DFT results

Formula, Symmetry, System, Method, Remark, Result
Pt3Zn on ZnO(10-10), -, -, r²SCAN with HSE06 band edges, this method failed its lab check, Schottky barrier to the conduction band 0.38 eV; Schottky barrier to the valence band 2.11 eV
Cs₃VF₈, P6₃mc, -, r²SCANh, -, atomic volume 19.2 Å^3/atom
Ni2Cu5Zn5, C2/m, -, r²SCAN, -, ρλ figure of merit along the worst transport axis 9.43 ×10⁻¹⁶ Ω m²
ordered AuCd₀.₅Zn₀.₅, P4/mmm, -, HSE06, -, lowest optical phonon frequency at Γ (imaginary shown as negative) 57.48 cm⁻¹
MgMoPd₆, P4/mmm, -, r²SCAN, -, number of electrons in occupied 4d states per Mo atom 5.0; occupied Mo 4d band centre relative to E_F -3.16 eV; number of electrons in occupied 4d states per Pd atom 9.3; occupied Pd 4d band centre relative to E_F -3.12 eV
BaCaCuO₃(001), C2/m, "top layer Ba, then O", r²SCAN, "The ionisation energy lies outside the usual range, so it may be wrong", tensile surface stress τ averaged over in-plane directions 1.0 N/m
CuPdO₂, Pmna, at 600 K, r²SCAN, -, lattice thermal conductivity κ_L of an individual 100 nm crystallite along the a axis 14 W/mK; κ_L along b in a single 100 nm grain 14 W/mK; c-axis κ_ph within one 100 nm crystallite 16 W/mK
Mg₂ZrAg₃, P4/mmm, -, r²SCAN, -, mean Bader effective charge Q_B of Mg 1.55 e; mean Bader effective charge Q_B of Zr 1.28 e; mean Bader effective charge Q_B of Ag -1.46 e
Hf₁₂Re₃Ir₄₉, Fm-3m, -, r²SCAN, -, B_0 316 GPa
Nb₅WMn₄, P4/mmm, -, r²SCAN, -, density of states at the Fermi level with spin-orbit coupling 0.53 per eV per atom; cohesive energy with SOC 5.18 eV per atom
Sc₃NiAl₂C, Fd-3m, -, r²SCAN, -, number of electrons in occupied 3d states per Sc atom 1.8; occupied Sc 3d band centre relative to E_F -1.97 eV; number of electrons in occupied 3d states per Ni atom 8.9; occupied Ni 3d band centre relative to E_F -1.90 eV; number of electrons in occupied 3p states per Al atom 2.6; occupied Al 3p band centre relative to E_F -2.72 eV
Mn2Co2Al7, C2/m, dilute Ru solute, r²SCAN, it replaces Co, enthalpy of dissolution per solute atom at saturation 0.31 eV; solute misfit volume 4.9 Å³ per solute atom; magnetic moment m of the solute 0.1 μ_B
ordered Rb₀.₂₅Na₀.₇₅PaO₃, Im-3, -, r²SCAN shifted to the HSE06 gap + spin-orbit coupling, -, direct absorption edge (α = 10 μm⁻¹) 5.67 eV; direct-transition absorption coefficient α(589 nm) 0.00 per μm; ideal solar cell efficiency for a 0.5 μm thick absorber with direct absorption only 0.0 %
tetragonal SnO₂(100) covered by cubic KH(110), -, -, r²SCAN+rVV10 with HSE06 band edges, -, VBO (KH − SnO₂) 1.53 eV; CBO (KH − SnO₂) 3.18 eV
SrCuIn₅, P4/mmm, -, r²SCAN, -, PDOS(E_F) of strontium 4d orbitals per eV per atom of Sr 0.40; PDOS(E_F) of copper 3d orbitals per eV per atom of Cu 0.14; PDOS(E_F) of indium 5s orbitals per eV per atom of In 0.10; PDOS(E_F) of indium 5p orbitals per eV per atom of In 0.40
Pb₅I₂F₈, R3m, -, r²SCAN and r²SCAN+rVV10, -, ordinary refractive index 2.090; n_c 2.124
CaIr3Si7, R-3c, "(10-11) surface, ending in IrSi over Ca", r²SCAN, -, WF 3.96 eV
aluminum-nitrogen glass (50 at.% Al and 50 at.% N), -, "nickel dopant on an aluminum site, mean over sites", HSE06, this method missed its lab check in oxides; a learned potential made the glass; only 2 of 6 sites gave a value, "vertical (Franck–Condon) +1 → 0 transition level above the VBM 0.94 eV; +1 → 0 charge transition level below the conduction band bottom, atoms fixed in the relaxed structure of charge state +1 2.72 eV"
YCoGeO₅, Pbam, -, r²SCAN, -, B_0 201 GPa
NiSiTe, Pca2₁, -, r²SCAN, -, tellurium electric field gradient (V_zz) -3.07 ×10²¹ V/m²; Te quadrupolar asymmetry parameter η_Q 0.73
ZnGaAlO₄, Imma, "nitrogen dopant on an oxygen site, site 8i at 0.23 0.25 0.02, in the growth that favours it most", r²SCAN with HSE06 band edges, -, defect formation energy at the valence band maximum (q = +2) 0.88 eV; defect formation energy at the valence band maximum (q = 0) 2.95 eV; defect formation energy at the valence band maximum (q = -1) 5.13 eV
scheelite LaNbO₄, -, europium dopant on a lanthanum site, r²SCAN with HSE06 band edges, further charges may be stable, zero-phonon line energy E_ZPL for capture of a hole by the defect with charge -1 3.56 eV; relaxation energy for hole capture in charge state -1 0.54 eV; mean phonon energy of the q → q + 1 hole-capture transition with q = -1 65 meV; lower-bound estimate of the Huang–Rhys parameter S for hole trapping in charge state -1 8.4; classical activation barrier to radiationless hole capture at a centre of charge -1 4.21 eV; luminescence band maximum for radiative capture of a hole by the defect with charge -1 3.02 eV
AgSnSeF, P4/nmm, -, SevenNet-0 (machine-learned potential), -, lowest optical phonon frequency at Γ (imaginary shown as negative) -64.97 cm⁻¹
ordered Ba₀.₂₅Sr₀.₇₅O(100), Pm-3m, "top layer Sr₂O₂, then BaSrO₂, from the bulk band edges", HSE06, -, surface ionisation energy 4.18 eV